compound & space group & method & result & experiment \\
\hline
monoclinic MnF3 & C2/c & r2SCAN+U fit to orders & spin-wave bandwidth (total-energy mapping method) 57 meV; Weiss constant from a fit to ordered spin states 213 K; spin stiffness D (fit to magnetic orderings) 52 meV Å² & Curie-Weiss temperature 8 K (Curie-Weiss fit above about 50 K, magnetic susceptibility) \\
K2Ni2CoF9 & Cmmm & r2SCAN+U fit to orders & spin-wave bandwidth (total-energy mapping method) 92 meV; Weiss constant from a fit to ordered spin states -484 K; magnon velocity from energy mapping 29.7 km s⁻¹; mean-field Néel temperature T_N from energy mapping 458 K & - \\
rhombohedral NiGeF6 & R-3 & r2SCAN+U fit to orders & spin-wave bandwidth (total-energy mapping method) 1 meV; Weiss constant from a fit to ordered spin states -4 K; magnon velocity from energy mapping 0.6 km s⁻¹; mean-field Néel temperature T_N from energy mapping 3 K & - \\